DFT results

crystal  symmetry  theory  remark  result
Ga₃Ge₂Li₃Si  #115  r²SCAN  -  net moment 0.00 μB/formula unit
Fe3PtAl3Si  R3  r²SCAN  -  total magnetic moment 5.41 μB per formula unit
rubidium manganese sulfide (Rb₃Mn₂S₄)  #15  r2SCAN+rVV10  -  magnetic moment 0.00 μB/formula unit
LaBiOS2  P21/m  r2SCAN+rVV10  -  net moment per formula unit 0.00 μB
sodium oxide (Na₂O₂)  #194  rev-vdW-DF2  -  total magnetic moment 0.00 μB/formula unit
TiWCo9Cu  R3m  r²SCAN  doubtful; another spin order may be lower  total spin moment 10.29 μB per formula unit
GdBiS3  Pnma  r²SCAN  the magnetic order is undecided  net magnetic moment per formula unit 0.00 μB
W4CoNi  R-3m  LDA  -  total spin moment 0.00 μB per formula unit